Crystal & Space group & Method & Result \\
\hline
La2Pd4CuSn3 & P-4m2 & r²SCAN & N(E_F) including spin-orbit coupling 0.57 per eV per atom \\
La7Os4C9 & C2/m & r²SCAN & N(E_F) including spin-orbit coupling 0.33 per eV per atom; cohesion energy calculated with SO coupling 6.73 eV/atom \\
Y2Pt2Bi & P4/mbm & r²SCAN & N(E_F) including spin-orbit coupling 0.48 per eV per atom \\
TiNiPdPt & I-4m2 & r²SCAN & N(E_F) including spin-orbit coupling 0.57 per eV per atom \\